DFT results

crystal, symmetry, case, method, remark, result
delafossite CuGaO2, R-3m, at 2.5 GPa, GGA-PBEsol, -, "wavenumber of the lowest-lying optical phonon at the Brillouin zone centre (negative if imaginary) 130.0 1/cm; relative permittivity ε_r (electronic contribution, averaged over directions) 6.071; directionally averaged long-wavelength refractive index 2.464; birefringence (n_e − n_o) -0.315"
YTiSi2O7, #5, "point defect H_O (site 2 of 4), 14.3% H doping", PBEsol+DMFT, -, largest persistent d-electron local moment in the paramagnet 1.890 Bohr magnetons; maximum instantaneous local moment of a d shell 2.031 Bohr magnetons
Ag8Cu, -, "film, in (001) orientation,, ≈11-Å-thick layer, film plane {311} in the underlying cubic frame", r²SCAN, -, electronic density of states near the Fermi level (within about 0.2 eV) 0.281 states/eV per atom
VSn3S7Se, #156, -, r²SCAN, -, net magnetic moment μ 0.08 μB per atom
BaLaGaS4, #11, p-type transport, HSE06 + SOC, -, maximum PF/τ at 300 K 9.6 ×10¹⁰ W/(m K² s); maximum PF/τ at 600 K 21 ×10¹⁰ W/(m K² s); maximum PF/τ at 900 K 30 ×10¹⁰ W/(m K² s)
BaGeReO6, #149, -, r²SCAN, -, electron density-of-states effective mass 7.4 m₀; 300 K effective density of conduction-band states N_C 5.1e+20 cm^-3; energy distance to the next-lowest conduction band with the same spin orientation 0.09 eV; effective mass of holes 3.2 m₀; m_dh* 3.6 m₀; N_v at 300 K 1.7e+20 cm^-3
RbTaF6, #148, -, r²SCAN, -, electron density-of-states effective mass 21 m₀; 300 K effective density of conduction-band states N_C 2.4e+21 cm^-3; energy of the next conduction band above the lowest one 0.00 eV; effective mass of holes 26 m₀; m_dh* 33 m₀; N_v at 300 K 4.7e+21 cm^-3
HfTiO4, #2, point defect Nb_Hf, DD-RSH-CAM, -, charge-state transition level (+/0) referenced to the VBM 4.16 eV; charge-state transition level (+/0) under the CBM 1.90 eV; charge-state transition level (0/-) referenced to the VBM 4.78 eV; charge-state transition level (0/-) under the CBM 1.28 eV
Cd2Sn2AsP3, C2, electrons, r²SCAN + SOC, "The undoped crystal's own electrons and holes change the coefficient by 10 μV/K or more up to 10¹⁸ per cm³ at 900 K, and the second set's often at heavier doping and lower temperature too. Those values hang on the gap, and on giving electrons and holes the same relaxation time. r2SCAN usually makes a gap too narrow. HSE06 gives these bands a gap of 0.99 eV", thermopower S with 1e+18 carriers/cm³ at 900 K -281 μV K⁻¹; thermopower S with 1e+19 carriers/cm³ at 900 K -142 μV K⁻¹
Cu3TiTe3Se, R3m, -, r²SCAN+rVV10, -, perceptual lightness L* 68; CIELAB a* -5; b* (CIELAB color) 7; C* 9
RbSbS2(010), #2, 9.2 Å thick film, HSE06, -, surface ionization energy 5.43 eV
C12H10N2PtS2, #15, -, r²SCAN+rVV10, -, elastic modulus c11 33.6 GPa; elastic modulus c12 12.1 GPa; elastic modulus c13 6.5 GPa; elastic modulus c22 16.5 GPa; elastic modulus c23 5.9 GPa; elastic modulus c33 19.9 GPa